DFT results

1. NbVC (space group P4/nmm): mBEEF volume of the conventional unit cell (Z = 2) 72.15 Å³
2. wurtzite BeTe: PET-OMat-S (machine-learned potential) volume of the conventional unit cell (4 atoms) 90.95 Å³
3. tetragonal Al₃Hf₁₂Sn (space group P4/mmm, tetragonal): r2SCAN volume of the conventional unit cell (Z = 1) 327.8 Å³
4. La2CuGa10 (space group I4/mmm): r2SCAN volume of the conventional unit cell (26 atoms) 501.5 Å³, volume per atom 19.29 Å³
5. alpha-P₄Ru: LDA volume of the conventional unit cell (Z = 2) 149.8 Å³, volume per atom 14.98 Å³
6. zinc-blende BSb: LDA volume of the conventional unit cell (Z = 4) 139.7 Å³, volume per atom 17.47 Å³
7. tetragonal FeHf₂In (space group P4/mmm, tetragonal): r2SCAN volume of the conventional unit cell (Z = 1) 75.36 Å³, volume per atom 18.84 Å³
8. tetragonal LaPd₆Th (space group P4/mmm, tetragonal): r2SCAN volume of the conventional unit cell 147.7 Å³, number of formula units Z 1